[HSE06 hybrid DFT] AgTa2F12 (space group P-1): sizes of the largest moments within atomic spheres (Ag) = 0.67 μB
[HSE06 hybrid DFT] CsSrMoF6 (space group Imma): sizes of the largest moments within atomic spheres (Mo) = 1.71 μB
[HSE06 hybrid DFT] Ca3Co2Te2O12 (space group P1): sizes of the largest moments within atomic spheres (Co) = 3.06 μB, sizes of the largest moments within atomic spheres (O) = 0.19 μB
[HSE06 hybrid DFT] Ra2CeUO6 (space group Fm-3m): sizes of the largest moments within atomic spheres (Ce) = 0.93 μB, sizes of the largest moments within atomic spheres (U) = 0.88 μB
[HSE06 hybrid DFT] KHgNiCl6 (space group C2): sizes of the largest moments within atomic spheres (Ni) = 1.63 μB, sizes of the largest moments within atomic spheres (Cl) = 0.14 μB, sizes of the largest moments within atomic spheres (Hg) = 0.12 μB
[HSE06 hybrid DFT] Sr2FeAlO6 (space group P4/mmm): sizes of the largest moments within atomic spheres (Fe) = 3.13 μB, sizes of the largest moments within atomic spheres (O) = 0.19 μB
[HSE06 hybrid DFT] Rb2TaNiS4 (space group Fddd): sizes of the largest moments within atomic spheres (Ni) = 0.91 μB
[HSE06 hybrid DFT] ZnMn2F6 (space group P4_2/mnm): sizes of the largest moments within atomic spheres (Mn) = 4.27 μB
[HSE06 hybrid DFT] SrFeNpO5 (space group C2/c): sizes of the largest moments within atomic spheres (Fe) = 3.30 μB, sizes of the largest moments within atomic spheres (Np) = 1.09 μB
[HSE06 hybrid DFT] Tl2MoI4Cl2 (space group P-1): sizes of the largest moments within atomic spheres (Mo) = 1.97 μB, sizes of the largest moments within atomic spheres (I) = 0.25 μB
[HSE06 hybrid DFT] CuTi3Sn2(PO4)6 (space group P1): sizes of the largest moments within atomic spheres (Cu) = 0.80 μB
[HSE06 hybrid DFT] NiHfF6 (space group Fm-3m): sizes of the largest moments within atomic spheres (Ni) = 1.78 μB
[HSE06 hybrid DFT] OsOCl4 (space group I4/m): sizes of the largest moments within atomic spheres (Os) = 0.68 μB, sizes of the largest moments within atomic spheres (Cl) = 0.14 μB
[HSE06 hybrid DFT] Cs2RbP2 (space group C2/c): sizes of the largest moments within atomic spheres (P) = 0.14 μB
[HSE06 hybrid DFT] LaCu3Ti4O12 (space group Im-3): sizes of the largest moments within atomic spheres (Cu) = 0.57 μB
[HSE06 hybrid DFT] Ca3VCl8 (space group R-3m): sizes of the largest moments within atomic spheres (V) = 2.54 μB
[HSE06 hybrid DFT] KMn3AlO8 (space group Cm): sizes of the largest moments within atomic spheres (Mn) = 2.62 μB
[HSE06 hybrid DFT] HgFe2Br8 (space group C2/m): sizes of the largest moments within atomic spheres (Fe) = 3.90 μB, sizes of the largest moments within atomic spheres (Br) = 0.18 μB
[HSE06 hybrid DFT] C13H14CuN2O6 (space group P-1): sizes of the largest moments within atomic spheres (Cu) = 0.71 μB
[HSE06 hybrid DFT] Mn6O11F (space group Amm2): sizes of the largest moments within atomic spheres (Mn) = 3.11 μB
[HSE06 hybrid DFT] CaFe3F9 (space group P2_1/m): sizes of the largest moments within atomic spheres (Fe) = 4.09 μB
[HSE06 hybrid DFT] PdAlIrO6 (space group P-31c): sizes of the largest moments within atomic spheres (Ir) = 0.86 μB, sizes of the largest moments within atomic spheres (Pd) = 0.16 μB, sizes of the largest moments within atomic spheres (O) = 0.15 μB